At the r2SCAN level, AlLaSi (I-4m2, #119) shows an interband ε2 (3 eV) of 14 and an interband ε2 (5 eV) of 9.7.
According to r2SCAN, a (111)-oriented surface of ScCu2O4 (C2/c, #15) (outermost layer Cu, subsurface 2 O, from the bulk band edges) has a surface ionization energy of 5.8 eV.
According to r²SCAN+U, olivine ferric orthophosphate has a formation energy of -2.2 eV per atom. In the lab, it shows a formation enthalpy of -2.165 eV/atom (heterosite).
According to PBEsol, Ni3PtFe2Co2 (I4mm, #107) has a density of states within about 0.2 eV of the Fermi level of 0.880 states/eV per atom, a spin polarisation near the Fermi level of -66.03 %, a shear modulus (Hill average) of 110.9 GPa, a Young's modulus (Hill average) of 286.6 GPa, an elastic constant C11 of 309.7 GPa and an elastic constant C12 of 200.1 GPa.
According to r²SCAN+U, Rb7SmFe6O34P8 (P-1, #2) (remark: 4f levels left out) has an energy above hull of 0.0 meV/atom, a density of 3.75 g/cm³ and a net moment without 4f moments of 0.00 μB per formula unit.
According to HSE06, Ba2LiNaH6 (Fm-3m, #225) has a theoretical band gap of 3.1 eV.
According to r2SCAN, Al4Ni2CoPt (Amm2, #38) has a formation energy of -0.7 eV per atom.
According to r2SCAN, Ga2Pd4ZrSc (P-6m2, #187) has a reflectance (450 nm) of 49 %, a reflectance (550 nm) of 40 %, a reflectance (633 nm) of 35 % and a reflectance (650 nm) of 38 %.
At the HSE06, as a correction to r²SCAN+rVV10 level, a (001)-oriented surface of Pb4(CO3)Br6·H2O (P2_1/m, #11) shows a surface ionisation energy by HSE06 of 7.32 eV.
According to r2SCAN, SrTlAlTeSe3 (Aem2) (remark: doubtful) has a static dielectric constant of 15.
According to optB88-vdW, tetragonal tungstia (P4/nmm, #129) has a lowest optical phonon at the zone centre (negative if imaginary) of -184.8 cm⁻¹.
At the r2SCAN level, PaNiCeS4 (P-1, #2) shows a site moments (Ce) of 0.94 μB, a site moments (Ni) of -0.08 μB and a site moments (Pa) of 0.09 μB.
According to r2SCAN, MgCu2O4 (Imma, #74) has an electrons per atom (filled shells, Cu 3d) of 9.0, a band centre from the Fermi level (filled shells, Cu 3d) of -3.27 eV, an electrons per atom (filled shells, O 2p) of 5.1 and a band centre from the Fermi level (filled shells, O 2p) of -3.30 eV.
At the r2SCAN level, InTi5 (P-62m, #189) shows an interband ε2 (0.5 eV) of 42, an interband ε2 (0.75 eV) of 53, an interband ε2 (1 eV) of 48, an interband ε2 (1.25 eV) of 43, an interband ε2 (1.5 eV) of 34 and an interband ε2 (2 eV) of 21.
At the r2SCAN level, Ta3Nb4W (P4/mmm) shows a plasma frequency of 7.74 eV, a rms Fermi velocity of 5.87 ×10⁵ m/s, a resistivity times mean free path of 5.10 ×10⁻¹⁶ Ω m², a lowest plasma frequency of 7.58 eV, a highest plasma frequency of 8.05 eV and a resistivity times mean free path along best axis of 4.99 ×10⁻¹⁶ Ω m².
At the r²SCAN+rVV10 level, Rb4AgBr3 (Cmmm) shows an electrons per atom (filled shells, Rb 4p) of 6.0, a band centre from the valence band top (filled shells, Rb 4p) of -11.14 eV, an electrons per atom (filled shells, Ag 4d) of 10, a band centre from the valence band top (filled shells, Ag 4d) of -2.93 eV, an electrons per atom (filled shells, Br 4p) of 5.8 and a band centre from the valence band top (filled shells, Br 4p) of -2.78 eV.
According to HSE06, WNb3Se2S6 (Imm2, #44) has a theoretical band gap of 0.0 eV.
According to r2SCAN, Cu2ThGe2 (I4/mmm, #139) has a wavelength (dip in reflectance) of 660 nm and a reflectance (dip in reflectance) of 51 %.
According to r2SCAN, a neutral Al vacancy in AlF3 (Cmcm) (site 8d at 0.25 0.25 0, Al-rich) has a formation energy of 19.0 eV.
At the r²SCAN+U level, InFeF6 (P-31c, #163) shows an energy above hull of 13 meV/atom and a density of 4.51 g/cm³.
According to r2SCAN, CrP2F (Cmcm, #63) has an energy above hull of 366 meV/atom, a cohesive energy of 3.69 eV/atom and a density of 3.49 g/cm³.
According to r²SCAN+rVV10, FeSc4Br5 (P42/nnm) has an energy above hull of 0.0 meV/atom, a cohesive energy of 4.33 eV/atom and a density of 4.40 g/cm³.
According to r2SCAN, Ru3Zr5 (P4/mmm, #123) has a unscreened plasma energy of free electrons of 3.84 eV, a least unscreened plasma energy over polarisations of 2.06 eV, a lowest plasmon of 13.08 eV, a sunlight absorbed by an opaque piece of 42 %, a daylight through a 10 nm film of 16 % and a width of hyperbolic range of 0.00 eV.
At the r2SCAN level, WHfN2 (P-6, #174) (-1.6% equibiaxial strain in (10-10)) shows a density of states within about 0.4 eV of the Fermi level of 0.146 states/eV per atom, an energy relative to the unstrained cell of 11.68 meV/atom and a mean in-plane stress, positive in tension of -10.22 GPa.
At the r²SCAN with HSE06 band edges level, a F vacancy in Sr2TeF2 (I4/mmm, #139) (under the most favorable growth conditions for the defect) shows a formation energy with Fermi level in mid gap of 0.46 eV.
According to r2SCAN, In6CuCa (P4/mmm, #123) has a nearest neighbours (In–In) of 2.75 Å, a nearest neighbours (Cu–In) of 2.77 Å and a nearest neighbours (Ca–In) of 3.55 Å.
According to HSE06+SOC, p-type carriers in AlCu2BSe4 (I-4, #82) has a highest power factor over relaxation time (with a coefficient of at least 100 microvolt per K, 300 K) of 9.5 ×10¹⁰ W/(m K² s).
According to r²SCAN+rVV10, C11H15NO2 (P2_1, #4) has a bulk over shear modulus of 2.45, a longitudinal sound speed of 4.02 km/s, a transverse sound speed of 2.07 km/s, a mean sound speed of 2.32 km/s, a Debye temperature of 342 K and a minimum lattice thermal conductivity of 1.1 W/(m K).
According to DD-RSH-CAM, Se vacancy in YScSe3 (C2/m) (site 4i at 0.25 0 0.74) (remark: further charges may be stable) has a transition level above valence band (+2/+1) of 1.65 eV, a transition level below conduction band (+2/+1) of 0.05 eV, a transition level above valence band (+1/0) of 1.69 eV and a transition level below conduction band (+1/0) of 0.01 eV.
At the r2SCAN level, In5Ag2 (I4/mmm, #139) shows a states at the Fermi level of 0.38 per eV per atom.
According to r2SCAN, the (010) surface of Pr3AsSe2 (Immm) has a surface energy of 0.6 J/m².
According to HSE06+SOC, p-type carriers in CaC2O4 (calcium ethanedioate) (Pmna, #53) (remark: The holes are so heavy that they may hop rather than move in bands, which the calculation assumes) has a Seebeck coefficient at 600 K (doping 1e+18 per cm³) of 775 μV/K, a Seebeck coefficient at 600 K (doping 1e+19 per cm³) of 576 μV/K, a Seebeck coefficient at 600 K (doping 1e+20 per cm³) of 377 μV/K and a Seebeck coefficient at 600 K (doping 1e+21 per cm³) of 172 μV/K.